## ScFe4P2 in P42/mnm, no spin
DFT (r2SCAN) results
energy of formation: -0.43 eV per atom

## RhTe in P63/mmc
DFT (r2SCAN) results
energy of formation: -0.34 eV per atom

## CaAlGeH in R-3m
r2SCAN+rVV10 results
energy of formation: -0.54 eV per atom

## Co$_{2}$RhSn$_{2}$ in Pmc2$_{1}$
DFT (r2SCAN) results
energy of formation: -0.05 eV per atom

## Y$_{3}$InSb$_{4}$O$_{16}$ in P2
hybrid DFT (HSE06) results
energy of formation: -2.12 eV per atom

## Pt$_{2}$In$_{3}$ in P-3m1
DFT (PBE) results
remark: doubtful: it includes the strain energy of another functional's geometry
energy of formation: -0.46 eV per atom

## V$_{5}$Sb$_{4}$ in I4/m, ISPIN = 1
DFT (r2SCAN) results
energy of formation: -0.17 eV per atom

## Ba$_{2}$Be$_{2}$HfO$_{6}$ in R-3m
hybrid DFT (HSE06) results
energy of formation: -3.07 eV per atom